Simulation summary

clausthalite (lead selenide) / WC / unit cell volume: 227.2 Å³ / number of formula units Z: 4
W<sub>2</sub>IrRh<sub>3</sub>Al<sub>2</sub> (Cmcm, orthorhombic) / r²SCAN / unit cell volume (32 atoms): 446.3 Å³ / volume per atom: 13.95 Å³
MgCd2Te3 (Cc) / r²SCAN / unit cell volume (24 atoms): 833.8 Å³ / volume per atom: 34.74 Å³
Ba<sub>2</sub>SrTl (I4/m, tetragonal) / r²SCAN+rVV10 / unit cell volume: 1440 Å³ / number of formula units Z: 8 / volume per atom: 45.01 Å³
SiPH<sub>6</sub>F (R3m, rhombohedral) / HSE06+D3 / unit cell volume (hexagonal axes): 385.7 Å³ / number of atoms in the cell: 27 / volume per atom: 14.29 Å³
LuCuNBr (P3m1) / PBE / unit cell volume (4 atoms): 75.24 Å³ / volume per atom: 18.81 Å³
CdAl4As4Se (R3m) / r²SCAN / unit cell volume (hexagonal axes): 715.5 Å³ / number of atoms in the cell: 30
Li<sub>2</sub>YSbTe<sub>3</sub>Se (Pm, monoclinic) / PBEsol / unit cell volume (Z = 1): 210.7 Å³ / volume per atom: 26.33 Å³
Zr<sub>8</sub>Sn<sub>4</sub>CN<sub>3</sub> (P-3m1, trigonal) / r²SCAN / unit cell volume: 280.0 Å³ / number of atoms in the cell: 16 / volume per atom: 17.50 Å³
antifluorite Li2Se (Fm-3m) / r²SCAN / unit cell volume: 214.3 Å³ / number of formula units Z: 4 / volume per atom: 17.86 Å³
Pd<sub>12</sub>Ag<sub>3</sub>Sb (P4/mmm, tetragonal) / r²SCAN / unit cell volume: 250.1 Å³ / number of formula units Z: 1
ordered WSe<sub>0.5</sub>Te<sub>1.5</sub> (P-3m1, trigonal) / SevenNet-0+D3(BJ) (machine-learned potential) / unit cell volume (12 atoms): 281.2 Å³
Ti<sub>2</sub>SbP (P6<sub>3</sub>/mmc, hexagonal) / SCAN+rVV10 / unit cell volume: 141.7 Å³ / number of formula units Z: 2
chalcostibite CuSbS2 (Pnma) / PBE / unit cell volume (16 atoms): 341.1 Å³
CuHf<sub>15</sub>O<sub>32</sub> (P1, triclinic) / r²SCAN / unit cell volume: 533.3 Å³ / number of formula units Z: 1 / volume per atom: 11.11 Å³
diamond cubic Si (Fd-3m) / LDA / unit cell volume: 158.0 Å³ / number of atoms in the cell: 8 / volume per atom: 19.75 Å³
Y<sub>5</sub>BSe<sub>4</sub> (I4/m, tetragonal) / r²SCAN+D3(BJ)-ATM / unit cell volume: 459.6 Å³ / number of formula units Z: 2
La<sub>2</sub>ZnSb<sub>4</sub> (P-4m2, tetragonal) / r²SCAN / unit cell volume (Z = 1): 202.3 Å³
cesium dihydrogen phosphate (Fdd2, orthorhombic) / PBEsol / unit cell volume: 922.5 Å³ / number of atoms in the cell: 64
ordered Hf<sub>0.5</sub>Zr<sub>0.5</sub>O<sub>2</sub> (P-4m2, tetragonal) / LDA / unit cell volume (6 atoms): 64.17 Å³
Na<sub>3</sub>Mg<sub>2</sub>NpS<sub>6</sub> (C2/m, monoclinic) / r²SCAN / unit cell volume (Z = 2): 495.6 Å³ / volume per atom: 20.65 Å³
zinc hexafluorozirconate (P-31c, trigonal) / PBEsol / unit cell volume: 225.0 Å³ / number of formula units Z: 2 / volume per atom: 14.06 Å³
dolomite calcium magnesium carbonate / revPBE+D3 / unit cell volume (hexagonal axes): 325.5 Å³ / number of atoms in the cell: 30 / volume per atom: 10.85 Å³
corundum-type Mn2O3 (R-3c) / PBEsol (remark: doubtful) / unit cell volume (hexagonal axes, 30 atoms): 263.1 Å³
MnFe<sub>2</sub>In (Fm-3m, cubic) / r²SCAN (remark: not the ground state) / unit cell volume (Z = 4): 230.7 Å³ / volume per atom: 14.42 Å³
ZrAu<sub>5</sub>Ag<sub>2</sub> (I4/mmm, tetragonal) / MACE-MPA-0 (machine-learned potential) / unit cell volume: 295.9 Å³ / number of formula units Z: 2
ordered Ga<sub>0.5</sub>Al<sub>0.5</sub>As (Cm, monoclinic) / MACE-MPA-0 (machine-learned potential) / unit cell volume (24 atoms): 566.7 Å³
MgAgZn<sub>2</sub> (Cmmm, orthorhombic) / r²SCAN / unit cell volume (Z = 2): 130.9 Å³
ordered Mg<sub>0.6</sub>Zn<sub>0.4</sub>S (I4/mmm, tetragonal) / PBEsol / unit cell volume (20 atoms): 335.3 Å³
GeSe<sub>2</sub>S (Cc, monoclinic) / r²SCAN / unit cell volume: 437.1 Å³ / number of formula units Z: 4
TaAgPtPd (I-4m2, tetragonal) / HISS / unit cell volume: 125.4 Å³ / number of formula units Z: 2
ordered Sr<sub>0.5</sub>Ca<sub>0.5</sub>Te (R-3m, rhombohedral) / r²SCAN / unit cell volume (hexagonal axes, 12 atoms): 421.6 Å³ / volume per atom: 35.13 Å³